DFT results

Crystal  Symmetry  Theory  Result
Sc2TiO5  Cmc2_1, orthorhombic  MACE-MPA-0 (machine-learned potential)  unit cell volume (32 atoms) 413.7 Å³; volume per atom 12.93 Å³
PtTe4  P4/m  r2SCAN+rVV10  unit cell volume (Z = 1) 140.2 Å³
SrCaHgP2  Cmc21  DFT (PBEsol)  unit cell volume 479.6 Å³; number of formula units Z 4; volume per atom 23.98 Å³
Zn3BeSe4  P-43m  DFT (r2SCAN)  unit cell volume 170.1 Å³; number of formula units Z 1; volume per atom 21.26 Å³
Mo2BeB  Amm2, orthorhombic  DFT (r2SCAN)  unit cell volume 86.48 Å³; number of atoms in the cell 8
Rb6O2Se  C2/m, monoclinic  r2SCAN+rVV10  unit cell volume (Z = 2) 664.4 Å³; volume per atom 36.91 Å³
Zr6AlSb2  P-62m, hexagonal  DFT (r2SCAN)  unit cell volume 200.7 Å³; number of atoms in the cell 9
Cr2IrTe6  C2/m, monoclinic  r2SCAN+rVV10  unit cell volume (18 atoms) 460.1 Å³
BaAu2AsSe4  I222  r2SCAN+rVV10  unit cell volume (Z = 2) 441.1 Å³
hexagonal trisodium bismuthide  P6_3/mmc, hexagonal  DFT (r2SCAN)  unit cell volume 245.2 Å³; number of formula units Z 2; volume per atom 30.65 Å³
Zr2Ni3Si  P63/mmc  DFT (r2SCAN)  unit cell volume 167.6 Å³; number of atoms in the cell 12
Cu3F2Br4  I4/mmm, tetragonal  PET-MAD-S 1.6 (machine-learned potential)  unit cell volume (Z = 2) 404.8 Å³